DFT results

Q: What does spin-polarised G₀W₀@r²SCAN give for nickel oxide (Ni$_3$O$_4$) (Cmmm) (start: r²SCAN)?
A: The G0W0 quasiparticle energy of the lowest unoccupied d level measured from E$_C$ (r2SCAN start) is 0.00 eV.

Q: What does DFT (r2SCAN) give for TiNb3 (Fm-3m)?
A: The bare plasma frequency ω$_{pl}$ is 7.06 eV, the r.m.s. Fermi speed is 4.90 ×10⁵ m/s, the ρλ is 5.14 ×10⁻¹⁶ Ω m² and the degree of spin polarization of the current is 13 %.

Task: estimate the DFT (r2SCAN) result for Y$_2$Hf$_2$O$_5$Se$_2$ (I4/mmm).
Answer: NN Hf–O separation 1.94 Å, NN Y–O separation 2.49 Å and NN Y–Se separation 2.96 Å

Q: What does r²SCAN+rVV10 with HSE06 band edges give for Zr on Pr's site in NaPrTe2 (Fd-3m) (remark: further charges may be stable; 4f levels left out)?
A: The donor level (+1/0) above E$_v$ is 1.36 eV and the donor ionization energy (+1/0) is 0.26 eV.

Task: estimate the a hydrogen-like model (on r²SCAN+rVV10's band mass) result for Na$_{i}$ in cesium potassium gold antimonide (CsK$_2$Au$_3$Sb$_2$) (R$\bar{3}$m) (remark: a hydrogen-like estimate).
Answer: donor ionization energy 0.02 eV and depth ΔE of the deepest defect level from the closer of E$_c$ and E$_v$ 0.02 eV

Q: What does r²SCAN+rVV10 give for C$_{17}$H$_{16}$Br$_2$N$_2$ (P2$_1$)?
A: The occupation n_4p per Br atom is 5.0 and the VBM-referenced center of mass of the occupied Br 4p partial DOS is -2.84 eV.

Task: estimate the r²SCAN+rVV10 shifted to the HSE06 gap result for francium gold selenide (FrAu$_3$Se$_2$) (P$\bar{3}$m1).
Answer: ordinary index n$_o$ at 589 nm (E ⊥ c) 2.80 and RI at 589 nm (along c) 2.62

Q: What does r²SCAN+rVV10 with HSE06 band edges give for a trigonal GeO$_2$ (10$\bar{1}$1)/tetragonal HfGeO$_4$ (001) junction?
A: The barrier height for holes going from GeO$_2$ to HfGeO$_4$ is 0.07 eV and the barrier height for electrons going from HfGeO$_4$ to GeO$_2$ is -0.74 eV.